| crystal | symmetry | system | theory | remark | static dielectric constant | lab value |
|---|---|---|---|---|---|---|
| Hg5O4Br2 | Ibam, no. 72 | - | r2SCAN | - | 18.5 | - |
| K2SnSe3 | P-1, no. 2 | under biaxial strain of -1.5% in the (001) plane, other dimensions fixed | PBEsol | - | 8.7 | - |
| Ca3Si2O7 | P21/c | - | r2SCAN | - | 9.0 | - |
| AgPS | Pnma | - | r2SCAN | - | 11.1 | - |
| ZrSiTe4 | Cmc21 | - | r2SCAN and r2SCAN+rVV10 | - | 15.6 | - |
| BaMg(CO3)2 (barium magnesium carbonate) | R-3c, no. 167 | - | r2SCAN | - | 10.4 | - |
| Y2Ti2O5Se2 | I4/mmm, no. 139 | - | r2SCAN | - | 43.2 | - |
| LaCuSnS3 | P21/m, no. 11 | +2% equibiaxial strain in (001) | PBEsol | - | 23.4 | - |
| MgZn2O3 | P3m1, no. 156 | +2.4% uniaxial deformation along [11-20] | PBEsol | doubtful | 8.7 | - |
| ordered Mg0.2Cd0.4Zn0.4Se | I-4m2, no. 119 | - | PBEsol | doubtful | 10.1 | - |
| MgPt(BO3)2 | R-3, no. 148 | - | r2SCAN | - | 7.6 | - |
| Fe2CrTi3(PO4)6 | P1, no. 1 | - | r2SCAN+U and PBEsol+U | - | 10.2 | - |
| SrNb2O6 (strontium metaniobate) | C2/m, no. 12 | - | r2SCAN | - | 14.6 | SrNb2O6 (P21/c): static permittivity 20.1 (ceramic, at microwave frequency) |
| CsPbO6I | P312, no. 149 | external pressure of 5 GPa | PBEsol | - | 8.4 | - |
| CaSi2O5 | P-1, no. 2 | - | r2SCAN | - | 9.3 | - |
| DyBi2O4Cl | P4/mmm, no. 123 | - | r2SCAN | - | 24.2 | - |